When Al3BiTe6 in C2/m, no. 12 is calculated with r2SCAN+rVV10, the unit cell volume (40 atoms) is 1330 Å³.